Simulation summary

With HSE06+BSE, we obtain for Li5HCl4 (I4/mmm) (-1% uniaxial strain along [110]) a binding energy Eb of the lowest-energy direct exciton of 1.118 eV, a lowest bright exciton energy of 4.732 eV and a 589 nm refractive index with excitonic contributions included of 1.910.
Calculations on ScHfNbO6 (P-31c) with HSE06+BSE yield a binding energy Eb of the lowest-energy direct exciton of 0.844 eV, a lowest bright exciton energy of 4.030 eV and a 589 nm refractive index with excitonic contributions included of 2.281.
With HSE06+BSE, we obtain for SrS2O6 (R3, rhombohedral) a binding energy Eb of the lowest-energy direct exciton of 2.770 eV, a lowest bright exciton energy of 5.448 eV and a 589 nm refractive index with excitonic contributions included of 1.581.
With HSE06+BSE, we obtain for W2HfO8 (P-3m1, trigonal) (+2% biaxial strain in the (0001) plane) a binding energy Eb of the lowest-energy direct exciton of 1.272 eV, a lowest bright exciton energy of 3.989 eV and a 589 nm refractive index with excitonic contributions included of 2.069.